In4NiSr [Cmcm, orthorhombic] | r2SCAN meta-GGA | ħω_p (r²SCAN): 4.95 eV | ρ(300 K) for 8 nm × 8 nm wire from r2SCAN: 23.5 micro-ohm cm | Ziman resistivity ρe-ph at T = 77 K: 3.50 micro-ohm cm | r2SCAN phonon-limited TCR at 300 K: 0.344 % per K | Drude momentum relaxation time at T = 300 K calculated with r²SCAN: 11.9 fs | resistivity anisotropy ρ_max/ρ_min (r2SCAN): 2.44
Zr2CAs [P63/mmc] | r2SCAN meta-GGA | ħω_p (r²SCAN): 4.21 eV | ρ(300 K) for 8 nm × 8 nm wire from r2SCAN: 41.6 micro-ohm cm | r2SCAN electron-phonon resistivity at 77 K in the Ziman approximation: 4.13 micro-ohm cm | r2SCAN phonon-limited TCR at 300 K: 0.41 % per K | Drude momentum relaxation time at T = 300 K calculated with r²SCAN: 6.8 fs | resistivity anisotropy ρ_max/ρ_min (r2SCAN): 3.36
ThGe [Fm-3m] | r2SCAN meta-GGA | ħω_p (r²SCAN): 1.54 eV | r2SCAN electron-phonon resistivity at 77 K in the Ziman approximation: 6.05 micro-ohm cm | r2SCAN phonon-limited TCR at 300 K: 0.36 % per K | Drude momentum relaxation time at T = 300 K calculated with r²SCAN: 55.7 fs | resistivity anisotropy ρ_max/ρ_min (r2SCAN): 1 | r2SCAN electron-phonon resistivity at 300 K in the lowest-resistivity direction: 37.26 micro-ohm cm
CuLaSb2 [P4/nmm, tetragonal] | r2SCAN meta-GGA | ħω_p (r²SCAN): 4.76 eV | ρ(300 K) for 8 nm × 8 nm wire from r2SCAN: 51.2 micro-ohm cm | r2SCAN electron-phonon resistivity at 77 K in the Ziman approximation: 8.82 micro-ohm cm | r2SCAN phonon-limited TCR at 300 K: 0.34 % per K | Drude momentum relaxation time at T = 300 K calculated with r²SCAN: 5.2 fs | electrical resistivity anisotropy ratio (max/min): 11.72
MnP-type RhSb | r2SCAN meta-GGA | ħω_p (r²SCAN): 3.58 eV | ρ(300 K) for 8 nm × 8 nm wire from r2SCAN: 46.0 micro-ohm cm | r2SCAN electron-phonon resistivity at 77 K in the Ziman approximation: 5.48 micro-ohm cm | r2SCAN phonon-limited TCR at 300 K: 0.354 % per K | Drude momentum relaxation time at T = 300 K calculated with r²SCAN: 12.1 fs | electrical resistivity anisotropy ratio (max/min): 1.65
CaAu5 [F-43m] | r2SCAN meta-GGA | ħω_p (r²SCAN): 4.53 eV | r2SCAN electron-phonon resistivity at 77 K in the Ziman approximation: 7.45 micro-ohm cm | r2SCAN phonon-limited TCR at 300 K: 0.34 % per K | Drude scattering time τ at 300 K: 7.7 fs | resistivity anisotropy ρ_max/ρ_min (r2SCAN): 1 | r2SCAN electron-phonon resistivity at 300 K in the lowest-resistivity direction: 31.14 micro-ohm cm
InNY3 [Pm-3m, cubic] | r2SCAN meta-GGA | ħω_p (r²SCAN): 3.14 eV | ρ(300 K) for 8 nm × 8 nm wire from r2SCAN: 54.3 micro-ohm cm | r2SCAN electron-phonon resistivity at 77 K in the Ziman approximation: 3.23 micro-ohm cm | r2SCAN phonon-limited TCR at 300 K: 0.388 % per K | Drude momentum relaxation time at T = 300 K calculated with r²SCAN: 19.7 fs | resistivity anisotropy ρ_max/ρ_min (r2SCAN): 1
LaRu2As2 [I4/mmm] | r2SCAN meta-GGA | ħω_p (r²SCAN): 4.20 eV | ρ(300 K) for 8 nm × 8 nm wire from r2SCAN: 48.0 micro-ohm cm | r2SCAN electron-phonon resistivity at 77 K in the Ziman approximation: 19.76 micro-ohm cm | r2SCAN phonon-limited TCR at 300 K: 0.34 % per K | Drude momentum relaxation time at T = 300 K calculated with r²SCAN: 3.3 fs | electrical resistivity anisotropy ratio (max/min): 3.82
Cu2ILa2 [P-6m2, hexagonal] | r2SCAN meta-GGA | ħω_p (r²SCAN): 2.63 eV | ρ(300 K) for 8 nm × 8 nm wire from r2SCAN: 74.8 micro-ohm cm | r2SCAN electron-phonon resistivity at 77 K in the Ziman approximation: 19.48 micro-ohm cm | r2SCAN phonon-limited TCR at 300 K: 0.34 % per K | Drude momentum relaxation time at T = 300 K calculated with r²SCAN: 8.0 fs | electrical resistivity anisotropy ratio (max/min): 19.44